First-principles data

Calculations on (H3O)2SO4·6H2O (Cc) with r2SCAN+rVV10 shifted to the HSE06 gap yield an onset of direct absorption at 1 per μm of 8.10 eV, a calculated onset above band gap of 0.94 eV, an onset of direct absorption at 10 per μm of 9.08 eV, a direct absorption at 589 nm of 0.00 per μm and an efficiency of an ideal solar cell 0.5 μm thick by direct absorption of 0.0 %.
With r2SCAN shifted to the HSE06 gap, we obtain for Na2Ca(CO3)2 (R-3) an onset of direct absorption at 1 per μm of 7.19 eV, a calculated onset above band gap of 0.56 eV, an onset of direct absorption at 10 per μm of 8.36 eV, a direct absorption at 589 nm of 0.00 per μm and an efficiency of an ideal solar cell 0.5 μm thick by direct absorption of 0.0 %.
Calculations on C11H20PPd (P-1) with r2SCAN+rVV10 shifted to the HSE06 gap yield an onset of direct absorption at 1 per μm of 3.41 eV, a calculated onset above band gap of 0.15 eV, an onset of direct absorption at 10 per μm of 3.73 eV, a direct absorption at 589 nm of 0.00 per μm and an efficiency of an ideal solar cell 0.5 μm thick by direct absorption of 1.0 %.
Calculations on RbBeAmF6 (P21/m) with r2SCAN shifted to the HSE06 gap yield an onset of direct absorption at 1 per μm of 7.14 eV, a calculated onset above band gap of 3.31 eV, an onset of direct absorption at 10 per μm of 7.63 eV, a direct absorption at 589 nm of 0.00 per μm and an efficiency of an ideal solar cell 0.5 μm thick by direct absorption of 0.0 %.
Calculations on BaLuSi4N7 (P63mc) with r2SCAN shifted to the HSE06 gap yield an onset of direct absorption at 1 per μm of 4.62 eV, a calculated onset above band gap of 0.36 eV, an onset of direct absorption at 10 per μm of 5.27 eV, a direct absorption at 589 nm of 0.00 per μm and an efficiency of an ideal solar cell 0.5 μm thick by direct absorption of 0.0 %.
With r2SCAN shifted to the HSE06 gap, we obtain for CsK(NO3)2 (C2/c) an onset of direct absorption at 1 per μm of 5.71 eV, a calculated onset above band gap of 0.50 eV, an onset of direct absorption at 10 per μm of 6.68 eV, a direct absorption at 589 nm of 0.00 per μm and an efficiency of an ideal solar cell 0.5 μm thick by direct absorption of 0.0 %.
With r2SCAN+rVV10 shifted to the HSE06 gap, we obtain for PuBrCl2 (Cc) an onset of direct absorption at 1 per μm of 3.35 eV, a calculated onset above band gap of 0.08 eV, an onset of direct absorption at 10 per μm of 3.85 eV, a direct absorption at 589 nm of 0.00 per μm and an efficiency of an ideal solar cell 0.5 μm thick by direct absorption of 2.0 %.
With r2SCAN+U shifted to the HSE06 gap, we obtain for CaLa2FeO6 (P-1) an onset of direct absorption at 1 per μm of 3.40 eV, a calculated onset above band gap of 0.15 eV, an onset of direct absorption at 10 per μm of 4.06 eV, a direct absorption at 589 nm of 0.00 per μm and an efficiency of an ideal solar cell 0.5 μm thick by direct absorption of 1.6 %.
Calculations on Rb3K4NaCl8 (R-3m) with r2SCAN+rVV10 shifted to the HSE06 gap yield an onset of direct absorption at 1 per μm of 6.34 eV, a calculated onset above band gap of 0.01 eV, an onset of direct absorption at 10 per μm of 7.11 eV, a direct absorption at 589 nm of 0.00 per μm and an efficiency of an ideal solar cell 0.5 μm thick by direct absorption of 0.0 %.
With r2SCAN shifted to the HSE06 gap, we obtain for Cs2NaVO4 (P21/m) an onset of direct absorption at 1 per μm of 5.67 eV, a calculated onset above band gap of 0.09 eV, an onset of direct absorption at 10 per μm of 5.72 eV, a direct absorption at 589 nm of 0.00 per μm and an efficiency of an ideal solar cell 0.5 μm thick by direct absorption of 0.0 %.
With r2SCAN+U shifted to the HSE06 gap, we obtain for V4O7F5 (P1) an onset of direct absorption at 1 per μm of 2.90 eV, a calculated onset above band gap of 0.07 eV, an onset of direct absorption at 10 per μm of 3.23 eV, a direct absorption at 589 nm of 0.00 per μm and an efficiency of an ideal solar cell 0.5 μm thick by direct absorption of 5.2 %.
With r2SCAN shifted to the HSE06 gap, we obtain for Sr2Fe3O3S2 (Pbam) an onset of direct absorption at 1 per μm of 3.12 eV, a calculated onset above band gap of 0.03 eV, an onset of direct absorption at 10 per μm of 3.14 eV, a direct absorption at 589 nm of 0.00 per μm and an efficiency of an ideal solar cell 0.5 μm thick by direct absorption of 3.3 %.
Calculations on C12H23Al2NO (P-1) with r2SCAN+rVV10 shifted to the HSE06 gap yield an onset of direct absorption at 1 per μm of 5.05 eV, a calculated onset above band gap of 0.01 eV, an onset of direct absorption at 10 per μm of 5.09 eV, a direct absorption at 589 nm of 0.00 per μm and an efficiency of an ideal solar cell 0.5 μm thick by direct absorption of 0.0 %.
Calculations on Sr2Cu2CoAlO7 (Ima2) with r2SCAN+U shifted to the HSE06 gap yield an onset of direct absorption at 1 per μm of 3.31 eV, a calculated onset above band gap of 0.00 eV, an onset of direct absorption at 10 per μm of 3.42 eV, a direct absorption at 589 nm of 0.00 per μm and an efficiency of an ideal solar cell 0.5 μm thick by direct absorption of 2.1 %.
Calculations on Na2CaMnF6 (R3) with r2SCAN+U shifted to the HSE06 gap yield an onset of direct absorption at 1 per μm of 7.05 eV, a calculated onset above band gap of 1.83 eV, an onset of direct absorption at 10 per μm of 8.53 eV, a direct absorption at 589 nm of 0.00 per μm and an efficiency of an ideal solar cell 0.5 μm thick by direct absorption of 0.0 %.